LaSi2 on β-Ga2O3(001) | r2SCAN meta-GGA | interface energy -1.90 J/m²
AgCuCdSnSe4 [I-4], Li on Cd's site | r2SCAN+rVV10 with HSE06 band edges | transition level above valence band (0/-1) 0.03 eV | transition level below conduction band (0/-1) 0.58 eV
Rh5Ga5Sb [P3m1] | r2SCAN+rVV10 | density 9.97 g/cm³ | energy above competing phases 49 meV/atom | cohesive energy 4.92 eV/atom | states at Fermi level 0.20 per eV per atom
Rb2ThAu6 [P-62m] | r2SCAN+rVV10 | net magnetic moment 0.0 μB/atom
TbCu2Ge2 [I4/mmm] | r2SCAN meta-GGA | bulk modulus 112 GPa
YZrPd2 [Amm2] | r2SCAN meta-GGA | reflectance (450 nm) 44 % | reflectance (550 nm) 51 % | reflectance (633 nm) 54 % | reflectance (650 nm) 54 %
beta-RbCrCl3 (110) surface [C2/m, #12], 12.0 Å slab | DFT-LDA (remark: not the ground state) | surface electron affinity 3.4 eV
Bi6HfO8(PO4)2 [C2, #5], hafnium self-interstitial | HSE06 hybrid DFT (remark: further charges may be stable) | transition level above valence band (+5/+4) 0.58 eV | transition level below conduction band (+5/+4) 3.54 eV | transition level above valence band (+4/+2) 2.02 eV | transition level below conduction band (+4/+2) 2.10 eV | transition level above valence band (+2/+1) 3.74 eV | transition level below conduction band (+2/+1) 0.37 eV
Mg2Hg2SeTe3 [P-4m2] | GGA-PBEsol | mean electron effective mass 0.06 m_e
La2PdCu4Ge3 [P-4m2] | r2SCAN meta-GGA | nearest neighbours (Cu–Ge) 2.40 Å | nearest neighbours (Pd–Cu) 2.50 Å | nearest neighbours (La–Ge) 3.24 Å
RbNTeO3F4 [P-1, #2] | r2SCAN + spin-orbit coupling | valence spin splitting 0.00 meV | valence spin splitting coefficient α 0.00 eV Å | conduction spin splitting 0.00 meV | conduction spin splitting coefficient α 0.00 eV Å
thallium bismuth disulfide (TlBiS2) [R-3m, #166], thallium self-interstitial | r2SCAN+rVV10 with HSE06 band edges | transition level above valence band (+1/0) 0.83 eV | transition level below conduction band (+1/0) 0.00 eV
Ca4Pd4ZnCd [C2/m] | r2SCAN meta-GGA | mean distance from the Cd site to its 4 nearest neighbours 2.736 Å
LaYAgAl [P4mm] | SevenNet-0 (machine-learned potential) | elastic constant C44 15.44 GPa | Poisson's ratio (Hill average) 0.394 | longitudinal speed of sound in a polycrystal 3.370 km/s | transverse speed of sound in a polycrystal 1.410 km/s | elastic Debye temperature 160.2 K
Nb4Sn2C [Pbam] | r2SCAN meta-GGA | absorption of a small sphere in water (400 to 700 nm) 13 μm²/μm³ | absorption of a small sphere in water (700 to 1350 nm) 4.9 μm²/μm³
Sc5Pb3/ZnO(000-1) metal-semiconductor junction | r2SCAN with HSE06 band edges (remark: this method failed its lab check) | electron barrier -0.12 eV | hole barrier 2.62 eV
V6NiPt [Pm-3, #200] | r2SCAN meta-GGA | net magnetic moment 0.0 μB/atom
Sc3RhGa2AlSn2 [Amm2, #38] | r2SCAN meta-GGA | field gradient Vzz (Rh) -3.03 ×10²¹ V/m² | field gradient's asymmetry (Rh) 0.18 | field gradient Vzz (Ga) -8.42 ×10²¹ V/m² | field gradient's asymmetry (Ga) 0.25 | quadrupole coupling size (Ga) 34.8 MHz | highest NQR line (Ga) 17.6 MHz
Sb2O3 [Pccn], interstitial H, in the growth that favours it most | r2SCAN with HSE06 band edges | formation energy with Fermi level in mid gap 0.78 eV
Nb2PdS6 [C2/m], electrons | HSE06 + spin-orbit coupling | Seebeck coefficient at 300 K (doping 1e+18 per cm³) -26 μV/K | Seebeck coefficient at 300 K (doping 1e+19 per cm³) -52 μV/K | Seebeck coefficient at 300 K (doping 1e+20 per cm³) -152 μV/K | Seebeck coefficient at 300 K (doping 1e+21 per cm³) -29 μV/K
RaMg2As2 [P-3m1] | r2SCAN+rVV10 | formation energy -1.1 eV/atom
SrRh2InSi [P4/nmm] | r2SCAN meta-GGA | reflectance (450 nm) 50 % | reflectance (550 nm) 53 % | reflectance (633 nm) 60 % | reflectance (650 nm) 61 %
YRh3Ge2 [P6/mmm, #191] | r2SCAN meta-GGA | interband ε2 (0.5 eV) 30 | interband ε2 (0.75 eV) 33 | interband ε2 (1 eV) 38 | interband ε2 (1.25 eV) 25 | interband ε2 (1.5 eV) 17 | interband ε2 (2 eV) 20
Rb2Rh(CO3)2 [C2/m, #12] | r2SCAN meta-GGA | electron density of states mass 24 m_e | effective density of conduction states at 300 K 3e+21 per cm³ | distance to the next conduction band of its spin 0.89 eV | hole mass 7.8 m_e | hole density of states mass 13 m_e | effective density of valence states at 300 K 1.1e+21 per cm³
alpha-PbO2-type germanium oxide [Pbcn, #60], sulfur-on-oxygen substitution, in the growth limit that most favours this defect | r2SCAN with HSE06 band edges (remark: further charges may be stable) | formation energy with Fermi level at valence band top (charge +2) -0.35 eV | formation energy with Fermi level at valence band top (charge 0) 3.85 eV
Sr2CdAs2 [Cmc21], holes | r2SCAN + spin-orbit coupling (remark: The undoped crystal's own electrons and holes change the coefficient by 10 μV/K or more up to 10¹⁸ per cm³ at 900 K, and the second set's often at heavier doping and lower temperature too. Those values hang on the gap, and on giving electrons and holes the same relaxation time. r2SCAN usually makes a gap too narrow. HSE06 gives these bands a gap of 1.19 eV) | Seebeck coefficient at 900 K (doping 1e+18 per cm³) 605 μV/K | Seebeck coefficient at 900 K (doping 1e+19 per cm³) 426 μV/K | Seebeck coefficient at 900 K (doping 1e+20 per cm³) 243 μV/K | Seebeck coefficient at 900 K (doping 1e+21 per cm³) 106 μV/K
LiB3N [P-3m1] | r2SCAN meta-GGA | volume 8 Å³/atom
Co0.5Sc0.5Pt3 [Pm-3m, #221], statistically disordered mixed crystal | r2SCAN meta-GGA | mean nearest neighbour distances (Co–Pt) 2.76 Å | mean nearest neighbour distances (Sc–Pt) 2.80 Å
Hf4W2C3P3 [C2/c] | r2SCAN meta-GGA | computed band gap 0.0 eV
AgIn4SbSe8 [R3m] | r2SCAN+rVV10 | field gradient Vzz (Ag) -1.59 ×10²¹ V/m² | field gradient's asymmetry (Ag) 0.00 | field gradient Vzz (Sb) -4.51 ×10²¹ V/m² | field gradient's asymmetry (Sb) 0.00 | quadrupole coupling size (Sb) 59.2 MHz | highest NQR line (Sb) 17.8 MHz
SrCaNI [R-3m] | HSE06 hybrid DFT | lattice constant a 3.896 Å | lattice constant c 45.24 Å | density 4.499 g/cm³ | mean distance to the nearest neighbour 2.767 Å
EuEr2S4 [Pnma, #62] | r2SCAN meta-GGA | elastic constant (C11) 94.0 GPa | elastic constant (C12) 36.1 GPa | elastic constant (C13) 38.5 GPa | elastic constant (C22) 139 GPa | elastic constant (C23) 46.0 GPa | elastic constant (C33) 130 GPa